First-principles data

Crystal & Space group & System & Theory & Result \\
\hline
KTcO3 & Pm-3m & - & r2SCAN & magnetization M 0.00 μB/atom \\
CuIn0.375B0.625Se2 & I-42d & random alloy & HSE06 & calculated fundamental gap including spin–orbit effects 1.76 eV \\
La$_{2}$Rh$_{4}$GaP$_{3}$ & P$\bar{4}$m2 & - & r2SCAN & CIELAB lightness L* 72; a* coordinate in CIELAB color space 8; b* (CIELAB color) 0.00; CIELAB chroma C* 8 \\
ZrCu$_{2}$Sb & P6$_{3}$/mmc & - & AM05 & volume 16.7 Å^3/atom \\